Calculated properties

r2SCAN+U run on trigonal BaCr2O8Sc (P-3m1, #164) finished: imaginary part of the interband dielectric function at 0.5 eV = 8.1, imaginary part of the interband dielectric function at 0.75 eV = 0.61, imaginary part of the interband dielectric function at 1 eV = 0.00, imaginary part of the interband dielectric function at 1.25 eV = 0.00, imaginary part of the interband dielectric function at 1.5 eV = 0.03, imaginary part of the interband dielectric function at 2 eV = 0.15
r²SCAN run on rhombohedral Al2La4Zn (R-3m, #166) finished: imaginary part of the interband dielectric function at 3 eV = 12, imaginary part of the interband dielectric function at 5 eV = 3.9